With r2SCAN, we obtain for Sc₄InAlN₂ (space group P-6m2) an absorption of a small sphere in water (400 to 700 nm) of 22 μm²/μm³ and an absorption of a small sphere in water (700 to 1350 nm) of 6.9 μm²/μm³.

Calculations on Se on S's site in Bi4Se3S3 (space group Pmc21) (site 2b at 0.5 0.45 0.27, in the growth that favours it most) with r2SCAN+rVV10 with HSE06 band edges (remark: further charges may be stable) yield a formation energy with Fermi level in mid gap of -0.02 eV.